First-principles data

compound; space group; case; functional; result; measured
Ba2Nb2O7; Ima2; -; a learned potential, harmonic, on a structure that the potential relaxed and DFT didn't; "ratio of the lowest phonon gap's upper edge to its lower (1 if there is no gap) by a learned potential 1.06; zero-point energy by a learned potential 60.9 meV per atom; vibrational entropy at 298 K by a learned potential 249 J/(mol K)"; -
MgTiZn4; Pmmm; -; r2SCAN; "energy above hull 50 meV/atom; cohesive energy 2.23 eV/atom; states at Fermi level 0.30 per eV per atom; unenhanced Sommerfeld coefficient 4.20 mJ/(mol K²); density 5.93 g/cm³"; -
Sc4AuGa12; Im-3m; -; r2SCAN; "energy above hull 35 meV/atom; cohesive energy 3.63 eV/atom; states at Fermi level 0.37 per eV per atom; unenhanced Sommerfeld coefficient 15.0 mJ/(mol K²); density 6.84 g/cm³; formation energy with spin-orbit coupling -0.483 eV/atom"; -
ordered Mg1.5Zn1.5Pd; Cmcm; -; r2SCAN; "energy above hull 106 meV/atom; cohesive energy 2.60 eV/atom; states at Fermi level 0.36 per eV per atom; unenhanced Sommerfeld coefficient 3.36 mJ/(mol K²); density 6.10 g/cm³"; -
VS; Pnma; -; PBEsol+DMFT; electronic heat capacity coefficient γ 7.630 mJ/(mol K²); -
Cr4Al8Si3; P-1; -; r2SCAN; "energy above hull 129 meV/atom; cohesive energy 3.86 eV/atom; states at Fermi level 0.22 per eV per atom; unenhanced Sommerfeld coefficient 7.7 mJ/(mol K²); density 4.04 g/cm³"; -
Ti2Te3S; Pm; -; r2SCAN+rVV10; "energy above hull 18 meV/atom; cohesive energy 4.40 eV/atom; states at Fermi level 0.31 per eV per atom; unenhanced Sommerfeld coefficient 4.38 mJ/(mol K²); density 5.48 g/cm³; formation energy with spin-orbit coupling -0.996 eV/atom"; -
Ni4AgS8; F-43m; (001) surface plane, film thickness 4.8 Å; PBEsol+DMFT; electronic heat capacity coefficient γ 19.07 mJ/(mol K²); -
CaTaIr; P4/nmm; -; r2SCAN; "energy above hull 13 meV/atom; cohesive energy 6.22 eV/atom; states at Fermi level 0.60 per eV per atom; unenhanced Sommerfeld coefficient 4.26 mJ/(mol K²); density 9.75 g/cm³; formation energy with spin-orbit coupling -0.505 eV/atom"; -
Sc2Pd9Pt; P4/mmm; -; r2SCAN; "energy above hull 42 meV/atom; cohesive energy 4.81 eV/atom; states at Fermi level 0.68 per eV per atom; unenhanced Sommerfeld coefficient 19.1 mJ/(mol K²); density 11.13 g/cm³; formation energy with spin-orbit coupling -0.589 eV/atom"; -
HfNi4Ga3; P4/mmm; -; PBEsol+DMFT; electronic heat capacity coefficient γ 10.272 mJ/(mol K²); -
ordered Hf1.5Ti2.5C2SO; Pm; -; PBEsol+DMFT; electronic heat capacity coefficient γ 5.528 mJ/(mol K²); -
Fe2RuGe; F-43m; -; r2SCAN; "energy above hull 57 meV/atom; cohesive energy 4.99 eV/atom; states at Fermi level 0.57 per eV per atom; unenhanced Sommerfeld coefficient 5.36 mJ/(mol K²); density 9.39 g/cm³"; -
GdMnGe; Pnma; -; r2SCAN; "cohesive energy 4.39 eV/atom; states at Fermi level 0.44 per eV per atom; unenhanced Sommerfeld coefficient 3.12 mJ/(mol K²); density 7.71 g/cm³"; -
MnPd2; Pnma; -; r2SCAN, harmonic; "ratio of the lowest phonon gap's upper edge to its lower (1 if there is no gap) by r2SCAN 1; zero-point energy by r2SCAN 27.9 meV per atom; vibrational entropy at 298 K by r2SCAN 105.0 J/(mol K)"; -
Na3Mg2UTe6; C2/m; -; r2SCAN+rVV10; "vibrational entropy (50 K) 85 J/(mol K); vibrational entropy (100 K) 217 J/(mol K); vibrational entropy (200 K) 398 J/(mol K); vibrational entropy (298 K) 512 J/(mol K); vibrational entropy (600 K) 719 J/(mol K); vibrational entropy (1000 K) 871 J/(mol K)"; -
TiTa3Fe4; P4/mmm; -; r2SCAN; "energy above hull 42 meV/atom; cohesive energy 5.99 eV/atom; states at Fermi level 0.56 per eV per atom; unenhanced Sommerfeld coefficient 10.48 mJ/(mol K²); density 12 g/cm³; formation energy with spin-orbit coupling -0.099 eV/atom"; -
MnTi3S6; R-3; -; r2SCAN; "energy above hull 0.0 meV/atom; cohesive energy 5.01 eV/atom; states at Fermi level 0.44 per eV per atom; unenhanced Sommerfeld coefficient 10.5 mJ/(mol K²); density 3.54 g/cm³"; Mn0.3333TiS2 (alloy): Sommerfeld coefficient 90 mJ/(mol K²)
TiPt5Ga; P4/mmm; -; r2SCAN; "energy above hull 0.0 meV/atom; cohesive energy 5.93 eV/atom; states at Fermi level 0.34 per eV per atom; unenhanced Sommerfeld coefficient 5.60 mJ/(mol K²); density 16.53 g/cm³; formation energy with spin-orbit coupling -0.762 eV/atom"; -
EuGe2VO7; C2; -; r2SCAN+U; "energy above hull 64 meV/atom; states at Fermi level 0.29 per eV per atom; unenhanced Sommerfeld coefficient 7.5 mJ/(mol K²); density 5.50 g/cm³"; -
HoPtSn; P-62m; -; r2SCAN; "heat capacity at constant pressure at 300 K 75.0 J/(mol K); specific heat at 300 K 0.157 J/(g K); electrons part of heat capacity 0.6 J/(mol K)"; -
UPd2Sn; Pnma; -; r2SCAN; "energy above hull 33 meV/atom; cohesive energy 4.78 eV/atom; states at Fermi level 0.77 per eV per atom; unenhanced Sommerfeld coefficient 7.28 mJ/(mol K²); density 11.63 g/cm³; formation energy with spin-orbit coupling -0.546 eV/atom"; Sommerfeld coefficient 80 mJ/(mol K²) (YPd2Si type, low-temperature C/T, lowest T or extrapolated to 0 K)
Y3ScNi8; R3m; -; r2SCAN; "energy above hull 9 meV/atom; cohesive energy 4.86 eV/atom; states at Fermi level 0.45 per eV per atom; unenhanced Sommerfeld coefficient 12.7 mJ/(mol K²); density 7.38 g/cm³"; -
ScMg3Cu4; P4/mmm; -; r2SCAN; "energy above hull 65 meV/atom; cohesive energy 3.20 eV/atom; states at Fermi level 0.44 per eV per atom; unenhanced Sommerfeld coefficient 8.24 mJ/(mol K²); density 4.92 g/cm³"; -